DFT results

According to rev-vdW-DF2, Co2YSiP (#107) has a volume of the conventional unit cell (Z = 2) of 139.9 Å³. According to r2SCAN meta-GGA, SbSeI (#109) has a conventional cell volume of 851.5 Å³ and a number of formula units Z of 8. According to r2SCAN meta-GGA, In2Pt5Sc (#139) has a unit-cell volume of 267.8 Å³ and a number of atoms in the cell of 16. At the DFT-LDA level, B11 CuTi shows a volume of the unit cell of 53.52 Å³, a number of atoms in the cell of 4 and a volume per atom of 13.38 Å³. At the r2SCAN+U level, CrMoO4 (I41md) shows a unit-cell volume (Z = 4) of 254.4 Å³ and a volume per atom of 10.60 Å³. According to r2SCAN+rVV10, Bi2Y3NaTe2 (#166) has a cell volume V (hexagonal axes, Z = 3) of 748.3 Å³. According to r2SCAN meta-GGA, ordered Cu3Sb0.5As0.5 (#199) has a volume of the unit cell of 935.0 Å³ and a number of atoms in the cell of 64. At the r2SCAN+rVV10 level, K2ZnZrSe3S (Cm) shows a unit cell volume of 405.8 Å³, a number of atoms in the cell of 16 and a volume per atom of 25.36 Å³.